{"compound": "ScPdGa", "space_group": "Pnma, no. 62", "method": "r2SCAN", "ħω_p,a [eV]": 5.6, "plasma frequency along the b axis [eV]": 4.4, "ħω_p,c [eV]": 3.7}
{"compound": "LaZn₄", "space_group": "Cmcm, no. 63", "method": "r2SCAN", "intraband plasma frequency Ω_p [eV]": 3.8, "rms electron speed at E_F [×10⁶ m/s]": 0.46, "logarithmic average phonon frequency ω_log [meV]": 10, "Allen–Dynes root-mean-square phonon frequency ω_2 [meV]": 13, "Eliashberg function moment 2∫ω α²F(ω) dω [meV²]": 90, "λ-weighted median phonon energy [meV]": 11}
{"compound": "Y4SiSe2S", "space_group": "P2/m", "method": "r2SCAN", "intraband plasma frequency Ω_p [eV]": 4.1, "rms electron speed at E_F [×10⁶ m/s]": 0.69, "N(E_F) for both spins [per eV per atom]": 0.33, "electron–phonon coupling constant λ": 0.30, "transport EPC parameter": 0.36, "phonon energy at which the cumulative transport electron-phonon coupling reaches half its total [meV]": 16}
{"compound": "Nb₃SiC", "space_group": "Cmcm, no. 63", "method": "r2SCAN", "ħω_p,a [eV]": 2.9, "plasma frequency along the b axis [eV]": 3.2, "ħω_p,c [eV]": 4.7}
{"compound": "HfTe₄", "space_group": "P4/mcc, no. 124", "method": "r2SCAN", "intraband plasma frequency Ω_p [eV]": 1.7, "rms electron speed at E_F [×10⁶ m/s]": 0.55, "logarithmic average phonon frequency ω_log [meV]": 9.1, "Allen–Dynes root-mean-square phonon frequency ω_2 [meV]": 11, "Eliashberg function moment 2∫ω α²F(ω) dω [meV²]": 23, "λ-weighted median phonon energy [meV]": 8.8}
{"compound": "YSn₂", "space_group": "Cmcm, no. 63", "method": "r2SCAN", "ħω_p,a [eV]": 4.9, "plasma frequency along the b axis [eV]": 4.2, "ħω_p,c [eV]": 5.9}
{"compound": "NiIr₂", "space_group": "Immm, no. 71", "method": "PBEsol with spin–orbit coupling", "intraband plasma frequency Ω_p [eV]": 5.7, "rms electron speed at E_F [×10⁶ m/s]": 0.40, "logarithmic average phonon frequency ω_log [meV]": 19, "Allen–Dynes root-mean-square phonon frequency ω_2 [meV]": 20, "Eliashberg function moment 2∫ω α²F(ω) dω [meV²]": 140, "λ-weighted median phonon energy [meV]": 19}
{"compound": "NaCl-type YSb", "method": "PBEsol with spin–orbit coupling", "intraband plasma frequency Ω_p [eV]": 2.7, "rms electron speed at E_F [×10⁶ m/s]": 0.72, "logarithmic average phonon frequency ω_log [meV]": 15, "Allen–Dynes root-mean-square phonon frequency ω_2 [meV]": 18, "Eliashberg function moment 2∫ω α²F(ω) dω [meV²]": 35, "λ-weighted median phonon energy [meV]": 20}